DFT results

r²SCAN+rVV10 predicts that HfTiN2 (R-3m, rhombohedral) has a volume of the unit cell (hexagonal axes) of 126.4 Å³ and a number of formula units Z of 3.
HSE06 predicts that hcp Cu (P63/mmc) has a volume of the unit cell (2 atoms) of 23.99 Å³.
r²SCAN predicts that Sr3Pb(CO3)4 (R32, rhombohedral) has a volume of the unit cell (hexagonal axes) of 885.0 Å³, a number of atoms in the cell of 60 and a volume per atom of 14.75 Å³.
r²SCAN+rVV10 gives CsTlThCl6 (F-43m, cubic) a volume of the unit cell (36 atoms) of 1139 Å³.